We ran HSE06 on chalcopyrite MgSnAs2 (space group I-42d) and found that its theoretical Eg^dir is 1.30 eV.
When monoclinic Cs2KPBr6 (space group #14) is calculated with r2SCAN+rVV10, the P–Br nearest-neighbor distance is 2.57 angstrom, the K–Br nearest-neighbor distance is 3.09 angstrom and the Cs–Br nearest-neighbor distance is 3.70 angstrom.
When tetragonal lanthanum titanium boride LaTi2B2 (space group #139) is calculated with revTPSS, the theoretical electronic band gap is 0.00 eV.
When orthorhombic Si2Se (space group #63) is calculated with r2SCAN+D4, the barrier height for layer gliding is 4.36 meV/Å² and the energy barrier for interlayer sliding at the more resistant gap if two exist is 4.36 meV/Å².
When triclinic Ni2P2Se3S3 (space group #1) is calculated with r²SCAN, the θCW is -161 K.
We ran r²SCAN on rhombohedral Sr5In9 intermetallic (space group #166) and found that its volume-specific absorption cross-section σ_abs/V of a small sphere in H₂O (400–700 nm) is 16 μm²/μm³ and its volume-specific absorption cross-section σ_abs/V of a small sphere in H₂O (700–1350 nm) is 5.0 μm²/μm³.
We ran r²SCAN on tetragonal Sr3MgGa2 intermetallic (space group #123) and found that its g(EF) is 0.63 per eV per atom.
When orthorhombic ruthenium iridium oxide RuIrO4 (space group #65) is calculated with r²SCAN, the cell parameter a is 6.350 angstrom, the unit-cell parameter b is 6.360 angstrom, the length of lattice vector c is 3.148 angstrom, the crystallographic density Dx is 9.335 g/cc, the mean nearest-neighbour (NN) spacing is 1.953 angstrom and the shortest Ru–neighbor distance in the first coordination shell is 1.940 angstrom.
We ran r2SCAN + spin-orbit coupling on hole-type charge carriers in orthorhombic sodium gold antimonide Na2AuSb (space group #63) (remark: The undoped crystal's own electrons and holes change the coefficient by 10 μV/K or more up to 10¹⁹ per cm³ at 600 K and up to 10¹⁹ at 900 K, and the second set's often at heavier doping and lower temperature too. Those values, of which some even have their sign reversed, hang on the gap, and on giving electrons and holes the same relaxation time. r2SCAN usually makes a gap too narrow. HSE06 gives these bands a gap of 0.53 eV) and found that its thermopower at room temperature for a doping level of 1e+18 cm⁻³ is 537 uV/K, its thermopower at room temperature for a doping level of 1e+19 cm⁻³ is 340 uV/K, its thermopower at room temperature for a doping level of 1e+20 cm⁻³ is 155 uV/K and its thermopower at room temperature for a doping level of 1e+21 cm⁻³ is 28 uV/K.
When amorphous Al51Si36B13 oxide is calculated with r²SCAN (remark: a learned potential made the glass), the static k value is 5.570.
When TbNi3Ga2 (space group P6/mmm) is calculated with r²SCAN, the mean atomic volume is 14.7 Å^3/atom.
When hexagonal ruthenium nickel silicide RuNi3Si2 (space group #187) is calculated with PBEsol, the electronic density of states near the Fermi level (within about 0.2 eV) is 0.586 states/eV per atom.
When tetragonal calcium nickel arsenide Ca5Ni2As (space group #140) is calculated with r²SCAN (remark: metallic, and in good metals electrons carry most of the heat), the bulk/shear modulus ratio is 1.86, the vl is 4.65 km/s, the shear-wave speed cs is 2.60 km/s, the Debye velocity is 2.89 km/s, the T_Debye is 294 K and the κ_min is 0.64 W m⁻¹ K⁻¹.
We ran HSE06 + spin-orbit coupling on electrons in Sr2AlNbO6 (space group Fm-3m) and found that its thermopower at 900 K for a doping level of 1e+18 cm⁻³ is -786 uV/K, its thermopower at 900 K for a doping level of 1e+19 cm⁻³ is -588 uV/K, its thermopower at 900 K for a doping level of 1e+20 cm⁻³ is -391 uV/K and its thermopower at 900 K for a doping level of 1e+21 cm⁻³ is -203 uV/K.
We ran r²SCAN on tetragonal NiPtGa4 intermetallic (space group #123) (remark: metallic, and in good metals electrons carry most of the heat) and found that its bulk/shear modulus ratio is 3.67, its vl is 4.37 km/s, its shear-wave speed cs is 1.95 km/s, its Debye velocity is 2.20 km/s, its T_Debye is 260 K and its κ_min is 0.72 W m⁻¹ K⁻¹.
We ran HSE06 on an ultrathin sheet of manganese gallium selenide Mn2Ga2Se5 (remark: not the ground state; doubtful) and found that its theoretical electronic band gap is 0.62 eV.